When AsBiCa2O6 (Cmc21, orthorhombic) is calculated with r2SCAN shifted to the HSE06 gap + spin-orbit coupling, the refractive index in the long-wavelength limit is 1.91, the ε_∞ is 3.64, the index of refraction n for 589 nm light is 1.95, the optical anisotropy Δn in the long-wavelength limit is 0.102, the Δn(589 nm) is 0.115 and the V_d is 30.